ordered RhGe$_{0.5}$Si$_{0.5}$ [P2$_1$/m, no. 11] by r2SCAN => average volume of rhodium atoms by Bader partitioning 16.6 Å3, average volume of germanium atoms by Bader partitioning 13.5 Å3, average volume of silicon atoms by Bader partitioning 10.8 Å3
Rh2SiBi [Pmc21] by r2SCAN => Rh 4d contribution to N(E$_F$) in states per eV per Rh atom 0.20, Si 3p contribution to N(E$_F$) in states per eV per Si atom 0.16, Bi 6s contribution to N(E$_F$) in states per eV per Bi atom 0.023, Bi 6p contribution to N(E$_F$) in states per eV per Bi atom 0.15
Nb$_3$Si$_2$ [P4/mbm, no. 127] by r2SCAN => increase in Raman shift of the highest-energy Raman-allowed mode under a linear compression of 1% 22.7 cm-1
C$_2$H$_5$N$_3$S$_2$ [P2$_1$, no. 4] by r2SCAN+rVV10 => electron density-of-states effective mass 7.2 m_0, conduction band effective density of states N$_c$ at room temperature 4.8e+20 cm^-3, splitting between the lowest and second-lowest conduction bands 0.00 eV, effective mass of a hole (m*$_h$) 5.4 m_0, m$_h$* (DOS) 5.9 m_0, effective DOS N$_v$ (T = 300 K) 3.6e+20 cm^-3
CaSn$_2$O$_3$ [Pnma, no. 62], point defect V$_\text{Sn}$ by the study of a defect in DD-RSH-CAM (with r2SCAN+rVV10's lattice and size correction) => defect acceptor level above the VBM (DD-RSH-CAM) 0.70 eV, depth of the deepest CTL from the closest band edge (DD-RSH-CAM functional) 1.06 eV
L10 CoNi [P4/mmm] by r2SCAN => interband ε$_2$ at 0.5 eV 32, interband ε$_2$ at 0.75 eV 32, interband ε$_2$ at 1 eV 35, interband ε$_2$ at 1.25 eV 32, interband ε$_2$ at 1.5 eV 28, interband ε$_2$ at 2 eV 22
Ag$_2$B$_2$SeS$_3$ [C2, no. 5] by HSE06 => calculated band gap E$_g$ 2.7 eV
Mg$_2$Pt$_3$Zn$_4$ [C2/m, no. 12] by r2SCAN => atomic volume 15 Å³/atom
Ir3Zn [P4/mmm] by PBEsol => lowest q = 0 optical phonon frequency ν$_{opt}$ (minus sign if imaginary) 105.2 cm-1, phonon resistivity ρ$_{ph}$ perpendicular to c at room temperature 6.808 uOhm cm, c-axis resistivity due to electron-phonon scattering at room temperature 9.792 uOhm cm, electron-phonon mass enhancement parameter λ 0.294, electronic mean free path at room temperature 9.696 nm
CuMg$_2$Nb$_2$O$_8$ [C2/c, no. 15] by r2SCAN => net magnetic moment μ 0.1 μ_B/atom
RuPt$_3$ [Cmmm, no. 65] by PET-MAD-S 1.6 (machine-learned potential) (remark: without LO-TO splitting) => highest phonon wavenumber at q = 0 (without LO–TO splitting) 209 cm-1
Co$_2$Rh$_4$Ir$_5$ [C2/m, no. 12] by r2SCAN => unsigned on-site spin magnetic moment (Co, w/ SOC) 2.05 μ_B
M-YTaO$_4$, point defect Co$_\text{Ta}$, in the growth that favours it most by r2SCAN with HSE06 band edges => defect formation enthalpy with the Fermi energy at midgap 0.74 eV
TaCO$_4$ [I4$_1$/a, no. 88] by r2SCAN+rVV10 => theoretical density 5.19 g/cm3, decomposition energy (negative if stable) 94 meV/atom, atomization energy per atom 6.83 eV per atom
BaGeF6 [Fm-3m], on the lattice of BaSnF6 by HSE06+BSE => binding energy E$_{bind}$ of the lowest momentum-direct exciton 3.251 eV, optical gap (lowest bright exciton) 5.846 eV, refractive index at 589 nm including excitonic effects 1.391
Ce3Pt5Si [Imma] by r2SCAN => closest Pt–Si contact distance 2.46 Å, closest Ce–Pt contact distance 2.92 Å
K$_2$GeAs$_2$ [Ibam, no. 72], point defect Ge$_\text{As}$ by r2SCAN+rVV10 with HSE06 band edges => zero-phonon line for hole capture in charge state -1 0.95 eV, Franck–Condon shift for hole capture at charge -1 0.22 eV, ⟨ħω⟩ (h⁺ capture, initial q = -1) 23 meV, Huang–Rhys factor (lower bound) for hole capture in the -1 charge state 9.5, ΔE$_b$ (classical, nonradiative hole capture, q = -1) 0.62 eV, PL band maximum ħω_max for radiative capture of a VBM hole in charge state -1 0.73 eV
Ti$_2$CrIn [P4/mmm, no. 123] by r2SCAN => closest Ti–Cr contact distance 2.63 Å, closest Ti–In contact distance 2.94 Å
Mg$_{14}$CuSb [P$\bar{6}$m2, no. 187] by r2SCAN => real relative permittivity (n² − k²) at 633 nm -31, imaginary relative permittivity (2nk) at 633 nm 19
Li$_4$NiHfO$_6$ [C2, no. 5], (10$\bar{1}$) surface plane, no spin by r2SCAN => γ$_{surf}$ 1.1 J/m²
C6H22N4O16P4Zn4 [P-1] by HSE06 => calculated lowest direct bandgap 6.34 eV, calculated E$_g$^SOC 6.34 eV
Zr$_2$Rh$_3$Cu [P$\bar{3}$m1, no. 164] by r2SCAN => Zr 4d contribution to N(E$_F$) in states per eV per Zr atom 0.35, Rh 4d contribution to N(E$_F$) in states per eV per Rh atom 0.25, Cu 3d contribution to N(E$_F$) in states per eV per Cu atom 0.052
Sc$_4$MgHf$_2$ [R$\bar{3}$m, no. 166] by r2SCAN => resistivity × MFP, worst axis 479 ×10⁻¹⁶ Ω m²
Li8PtO6 [R-3] by r2SCAN => rms displacement of Li along c at 298 K 0.107 Å, rms displacement of Li perpendicular to c at 298 K 0.106 Å, rms displacement of Pt along c at 298 K 0.054 Å, rms displacement of Pt perpendicular to c at 298 K 0.053 Å, rms displacement of O along c at 298 K 0.080 Å, rms displacement of O perpendicular to c at 298 K 0.077 Å
a-(Al$_2$O$_3$)$_{0.786}$(TiO$_2$)$_{0.214}$ by r2SCAN+rVV10 (remark: a learned potential made the glass; this method failed its lab check; its conductivities tend to be low) => harmonic (Allen-Feldman) thermal conductivity at 100 K 0.567 W/mK, harmonic (Allen-Feldman) thermal conductivity at 150 K 0.911 W/mK, harmonic (Allen-Feldman) thermal conductivity at 200 K 1.18 W/mK, harmonic (Allen-Feldman) thermal conductivity at 250 K 1.38 W/mK, harmonic (Allen-Feldman) thermal conductivity at 400 K 1.71 W/mK, harmonic (Allen-Feldman) thermal conductivity at 500 K 1.82 W/mK
Hf$_2$SiO [P6$_3$/mmc, no. 194], +1.5% biaxial strain in the (0001) plane by SG4 => lowest q = 0 optical phonon frequency ν$_{opt}$ (minus sign if imaginary) 61.19 cm-1
Pb$_2$OF$_2$ [P4$_2$/nmc, no. 137], p-type transport by r2SCAN+SOC => thermopower at room temperature for a doping level of 1e+18 cm⁻³ 735 μV K⁻¹, thermopower at room temperature for a doping level of 1e+19 cm⁻³ 537 μV K⁻¹, thermopower at room temperature for a doping level of 1e+20 cm⁻³ 342 μV K⁻¹, thermopower at room temperature for a doping level of 1e+21 cm⁻³ 167 μV K⁻¹
BaAg$_2$SnS$_4$ [I222, no. 23] by rVV10 => E$_f$ -0.8 eV per atom
Ti$_3$AsTe$_3$ [P6$_3$/m, no. 176] by r2SCAN+rVV10 => closest Ti–As contact distance 2.62 Å, closest Ti–Te contact distance 2.74 Å
K$_3$CaHP$_2$O$_8$ [C2/m, no. 12], n-type carriers by r2SCAN+SOC => thermopower at 600 K for a doping level of 1e+18 cm⁻³ -499 μV K⁻¹, thermopower at 600 K for a doping level of 1e+19 cm⁻³ -303 μV K⁻¹, thermopower at 600 K for a doping level of 1e+20 cm⁻³ -128 μV K⁻¹
Zn$_7$Sn$_8$BiAs$_{16}$ [I$\bar{4}$, no. 82], (101) surface plane by r2SCAN => γ$_{surf}$ 0.4 J/m²
NbS [I4$_1$md, no. 109] by HSE03 => calculated band gap E$_g$ 0.0 eV